compound	symmetry	system	method	remark	result
Cm2SeS	R-3m	-	r2SCAN meta-GGA	-	volume per atom 23.8 A^3/atom
Ti2C	R-3m	(10-14) surface	r2SCAN meta-GGA	-	workfunction 3.85 eV
MoO3	Pc	-	r²SCAN and r²SCAN+rVV10	signs depend on the cell's orientation	linear electro-optic coefficient r11 -33.9 pm/V; linear electro-optic coefficient r42 27.2 pm/V; linear electro-optic coefficient r33 27.0 pm/V; linear electro-optic coefficient r23 18.3 pm/V; linear electro-optic coefficient r13 -7.55 pm/V; linear electro-optic coefficient r31 5.36 pm/V
Sr3Zn4Si2	C2/m, No. 12	-	r2SCAN meta-GGA	-	nearest-neighbour Zn–Si distance 2.46 Å; nearest-neighbour Sr–Zn distance 3.30 Å